First-principles data

1. Ti$_{4}$InSnC$_{2}$ in P$\bar{6}$m2, No. 187: r2SCAN meta-GGA distance between the nearest titanium and carbon atoms 2.12 Å, distance between the nearest titanium and tin atoms 2.96 Å, distance between the nearest titanium and indium atoms 3.02 Å
2. LiSiH6I in P1: r2SCAN+rVV10 average Bader volume of Li 4.1 Å³, average Bader volume of Si 6.8 Å³, average Bader volume of H 12.6 Å³, average Bader volume of I 60.5 Å³